Compound; Symmetry; Functional; Magnetisation with spins free to turn [T]; Net moment per magnetic atom with spins free to turn [μB]
YMnScAlO₆; P31m, trigonal; r²SCAN; 0.00; 0.00